GeSi2P4 (space group P-42m, No. 111) by r2SCAN meta-GGA -> volume of the conventional unit cell 134.9 Å³, number of formula units Z 1
Pd2SbTe3 (space group P-3m1, No. 164) by HSE06 hybrid DFT -> volume of the conventional unit cell 289.8 Å³, number of atoms in the cell 12, volume per atom 24.15 Å³
cubic IrNiSr2O6 by GGA-PBE -> cell volume 495.6 Å³, number of atoms in the cell 40
TaCdO3 (space group Pm-3m, No. 221) by SCAN -> conventional cell volume (5 atoms) 63.21 Å³
PdPt4Co (space group P4/mmm, No. 123) by GGA-PBEsol -> conventional cell volume 85.31 Å³, number of atoms in the cell 6
AlReCr (space group I4mm, No. 107) by r2SCAN meta-GGA -> conventional cell volume (Z = 2) 79.80 Å³
Ir2V3Nb3 (space group R32, No. 155) by GGA-PBEsol -> volume of the unit cell (hexagonal axes, 24 atoms) 360.5 Å³, volume per atom 15.02 Å³
ZnBe3Po4 (space group P3m1, No. 156) by r2SCAN+rVV10 -> unit-cell volume (Z = 1) 212.0 Å³, volume per atom 26.50 Å³
yttrium orthoaluminate (space group P21/m, No. 11) by r2SCAN meta-GGA -> volume of the conventional unit cell 133.8 Å³, number of formula units Z 2
Ba10O9 (space group P4/mmm, No. 123) by r2SCAN+rVV10 -> volume of the unit cell 423.1 Å³, number of formula units Z 1, volume per atom 22.27 Å³
AlMo2Ti (space group Fm-3m, No. 225) by GGA-PBE -> unit-cell volume (Z = 4) 250.4 Å³
GaMgSb (space group Pnma, No. 62) by r2SCAN meta-GGA -> unit cell volume 294.1 Å³, number of atoms in the cell 12
SnSTe (space group Aem2, No. 39) by r2SCAN+rVV10 -> volume of the unit cell 335.0 Å³, number of atoms in the cell 12
Ca3SnH2 (space group Cmcm) by r2SCAN meta-GGA -> volume of the conventional unit cell 526.3 Å³, number of formula units Z 4, volume per atom 21.93 Å³
ZrSi6 (space group Cmcm) by r2SCAN meta-GGA -> unit cell volume 527.5 Å³, number of formula units Z 4
CdNi2Sc3 (space group P4/mmm, No. 123) by HSEsol -> cell volume 103.5 Å³, number of atoms in the cell 6, volume per atom 17.26 Å³
Zn4Mg3Ca2 (space group Cmce, No. 64) by r2SCAN meta-GGA -> volume of the conventional unit cell 778.3 Å³, number of formula units Z 4
Zr2NbCN2 (space group I4mm, No. 107) by GGA-PBEsol -> conventional cell volume 139.7 Å³, number of atoms in the cell 12
RbNaBe2F6 (space group P21) by GGA-PBEsol -> unit cell volume 302.8 Å³, number of formula units Z 2
V3Cr2B12 (space group R-3m) by r2SCAN meta-GGA -> unit cell volume (hexagonal axes) 400.9 Å³, number of atoms in the cell 51
CdGeN2 (space group I-42d) by vdW-DF-cx -> unit cell volume (16 atoms) 213.7 Å³
AlWO4 (space group P-421m, No. 113) by r2SCAN meta-GGA -> conventional cell volume (12 atoms) 121.4 Å³
Pd2VTiSi4 (space group P4/mmm, No. 123) by N12 -> unit cell volume 108.2 Å³, number of formula units Z 1
BiB2Se4 (space group P4/nnc, No. 126) by r2SCAN+rVV10 -> cell volume V 622.7 Å³, number of atoms in the cell 28